compound; symmetry; method; result
empressite (AgTe); -; r²SCAN+rVV10; "pressure derivative of the band gap -18.0 meV/GPa; calculated change in band gap per unit volumetric strain 0.67 eV; calculated slope of the minimum direct gap vs. ln(V/V0) -0.38 eV; inverse volume compressibility 37.2 GPa"
Tl2VCl3F; Immm; r²SCAN+U+rVV10; "pressure derivative of the band gap -15.6 meV/GPa; calculated change in band gap per unit volumetric strain 0.57 eV; calculated slope of the minimum direct gap vs. ln(V/V0) 0.57 eV; d ln M/d ln V 0.04; inverse volume compressibility 36.7 GPa"
Sc2V2O7; Fd-3m; r²SCAN+U; "pressure derivative of the band gap -3.2 meV/GPa; calculated change in band gap per unit volumetric strain 0.71 eV; calculated slope of the minimum direct gap vs. ln(V/V0) -1.25 eV; d ln M/d ln V 0.42; inverse volume compressibility 223 GPa"
barium hafnium fluoride (Ba₂HfF₈); Pnma; DFT (r2SCAN); "pressure derivative of the band gap 28.1 meV/GPa; calculated change in band gap per unit volumetric strain -1.49 eV; calculated slope of the minimum direct gap vs. ln(V/V0) -1.55 eV; inverse volume compressibility 53.1 GPa"